Computed values

With r2SCAN shifted to the HSE06 gap, we obtain for Hf$_{2}$N$_{2}$S (Immm) a direct absorption edge (α = 1 μm⁻¹) of 3.22 eV, a calculated E$_{onset}$ − E$_{g}$ of 0.02 eV, a direct absorption edge (α = 10 μm⁻¹) of 4.15 eV, a direct absorption coefficient at 589 nm of 0.00 per μm and a theoretical maximum power conversion efficiency of a 0.5 μm thick solar cell from direct absorption of 2.6 %.